[r2SCAN+rVV10] CH glass (atomic ratio C:H = 58:42, 2.461 g/cc) (remark: a learned potential made the glass): elastic modulus = 373.828 GPa, average CN = 3.718, average bond length d_avg = 1.493 angstrom, per-atom formation energy = 0.254 eV/atom, P = 30.556 GPa
[r2SCAN+rVV10] SiBH glass (atomic ratio Si:B:H = 62:16:22, 1.981 g/cc) (remark: a learned potential made the glass): elastic modulus = 81.989 GPa, average CN = 4.150, average bond length d_avg = 2.251 angstrom, per-atom formation energy = 0.261 eV/atom, P = -1.922 GPa
[r2SCAN+rVV10] SiBNH glass (atomic ratio Si:B:N:H = 30:7:31:32, 2.419 g/cc) (remark: a learned potential made the glass): elastic modulus = 141 GPa, average bond length d_avg = 1.744 angstrom, per-atom formation energy = -0.562 eV/atom, P = 4.2 GPa
[r2SCAN meta-GGA] Zr3AuC2 (space group P63/mmc, No. 194): Young's modulus E = 189 GPa, Poisson ratio = 0.31, ρ = 8.71 g cm⁻³, bulk modulus B = 167 GPa